Simulation summary

With DFT-r2SCAN, we obtain for rubidium potassium iridium fluoride (Rb$_{2}$KIrF$_{6}$) (C2/m) an electron effective mass of 3.60 electron masses.

With rev-vdW-DF2, we obtain for GeO$_{8}$Pb$_{5}$ (P$\bar{1}$) (remark: doubtful) an electron effective mass of 1.48 electron masses.

Calculations on Se$_{2}$TeZn$_{3}$ (I$\bar{4}$m2) (+3% uniaxial strain along [100], other dimensions held) with DFT-r2SCAN yield an electron effective mass of 0.11 electron masses.

Calculations on Ca2SnI6 (P-31m) with r²SCAN+rVV10 yield an electron effective mass of 1.20 electron masses.

Calculations on GeO$_{4}$SbTl (P2$_{1}$/m) with r²SCAN+rVV10 yield an electron effective mass of 0.84 electron masses.

Calculations on BrRhTe$_{2}$ (C2/m) with r²SCAN+rVV10 yield an electron effective mass of 0.67 electron masses.

Calculations on silver copper titanium selenide (Ag$_{2}$Cu$_{2}$TiSe$_{4}$) (I$\bar{4}$2m) with DFT-PBEsol yield an electron effective mass of 0.61 electron masses.

With DFT-r2SCAN, we obtain for TlAcW2O8 (C2/c) an electron effective mass of 1.70 electron masses.

With r²SCAN+U, we obtain for Sr2CoMoO6 (strontium cobalt molybdenum oxide) (C2/m, #12) an electron effective mass of 2.50 electron masses.

Calculations on KZnBr$_{3}$·2H$_{2}$O (P2$_{1}$/c) with DFT-r2SCAN yield an electron effective mass of 0.41 electron masses.

With DFT-PBEsol, we obtain for indium gallium aluminum arsenide (In$_{2}$GaAl$_{2}$As$_{5}$) (I$\bar{4}$m2) an electron effective mass of 0.04 electron masses.

With r²SCAN+rVV10, we obtain for BrClHY (R3m) an electron effective mass of 1.80 electron masses.

With r²SCAN+U, we obtain for cobalt titanium oxide (Co$_{3}$TiO$_{8}$) (P6$_{3}$mc) an electron effective mass of 28.00 electron masses.

Calculations on Tl$_{2}$Cd$_{2}$(SO$_{4}$)$_{3}$ (dithallium dicadmium sulfate) (P2$_{1}$2$_{1}$2$_{1}$) with DFT-r2SCAN yield an electron effective mass of 3.40 electron masses.

Calculations on manganese chromium titanium oxide (MnCrTiO$_{6}$) (P4$_{2}$nm) with r²SCAN+U yield an electron effective mass of 3.20 electron masses.

Calculations on C$_{7}$H$_{15}$BF$_{3}$N$_{3}$O$_{3}$S (P$\bar{1}$) with r²SCAN+rVV10 yield an electron effective mass of 12.00 electron masses.